Calculated properties

r²SCAN+rVV10 run on Bi1 In1 Se3 (Cmc21) finished: field gradient Vzz (Bi) = 2.23 ×10²¹ V/m², field gradient's asymmetry (Bi) = 0.82, quadrupole coupling size (Bi) = 22.7 MHz, highest NQR line (Bi) = 3.57 MHz, field gradient Vzz (In) = 8.21 ×10²¹ V/m², field gradient's asymmetry (In) = 0.30
HSE06 hybrid DFT run on Cu1 Na4 O8 Pt3 (C2/m) finished: sizes of the largest moments within atomic spheres (Cu) = 0.72 μB
evGW@r²SCAN run on Cs2NaAlF6 (Fm-3m) finished: calculated band gap = 12.15 eV
r2SCAN meta-GGA run on Ir1 Rh5 Zr2 (Pbam) finished: nearest neighbours (Rh–Ir) = 2.77 Å, nearest neighbours (Zr–Rh) = 2.77 Å, nearest neighbours (Rh–Rh) = 2.78 Å
r²SCAN+rVV10 run on Fm-3m PbSe(110) on Pnma BeAl2O4(010) finished: work of separation = 0.539 J/m², shortest distance across = 2.47 Å, interface dipole = -0.199 eV
HSE06 + spin-orbit coupling run on Au2 Ba1 Te2 (I41/amd) finished: undoped conductivity over relaxation time (900 K) = 0.00022 ×10¹⁸ per Ω m s
r2SCAN meta-GGA run on Ge3 Rh2 Y3 (Cmcm) finished: states at the Fermi level = 0.41 per eV per atom
r²SCAN+rVV10 run on I1 Se1 Sr1 Tl1 (R3m) finished: electron density of states mass = 4.2 m_e, effective density of conduction states at 300 K = 2.1e+20 per cm³, distance to the next conduction band = 0.59 eV, hole mass = 0.70 m_e, hole density of states mass = 0.74 m_e, effective density of valence states at 300 K = 1.6e+19 per cm³
SevenNet-0 (machine-learned potential) run on La2 Sb1 Se1 (R-3m) finished: energy relative to the P4/mmm order = -38.49 meV/atom
r2SCAN meta-GGA run on Nb3 O24 P6 Ru1 (R3) finished: electrons per atom (filled shells, O 2p) = 5.0, band centre from the valence band top (filled shells, O 2p) = -5.52 eV
r²SCAN+D4 run on Cu2 S7 W1 (P21) finished: bulk modulus = 22 GPa
r2SCAN meta-GGA run on MgAg2ZnGa2 (P21/m) finished: electrons per atom (filled shells, Ag 4d) = 9.8, band centre from the Fermi level (filled shells, Ag 4d) = -5.36 eV, electrons per atom (filled shells, Zn 3d) = 10, band centre from the Fermi level (filled shells, Zn 3d) = -7.72 eV, electrons per atom (filled shells, Ga 4s) = 1.3, band centre from the Fermi level (filled shells, Ga 4s) = -6.65 eV